First-principles data

Within PET-OMat-S (machine-learned potential), Ga7P5Sb2 (space group R3m) is found to have a lowest optical phonon at the zone centre (negative if imaginary) of 30.08 cm⁻¹, a mean lattice thermal conductivity at 300 K of 12.70 W/(m K), a lattice thermal conductivity across the c axis at 300 K of 14.76 W/(m K), a lattice thermal conductivity along the c axis at 300 K of 8.582 W/(m K) and a mean lattice thermal conductivity at 300 K with a single isotope of each element of 12.97 W/(m K).
luzonite-type InGa3P4 was studied in PET-OMat-S+D3(BJ) (machine-learned potential), where its lowest optical phonon at the zone centre (negative if imaginary) equals 71.46 cm⁻¹, its mean lattice thermal conductivity at 300 K equals 50.74 W/(m K) and its mean lattice thermal conductivity at 300 K with a single isotope of each element equals 53.11 W/(m K).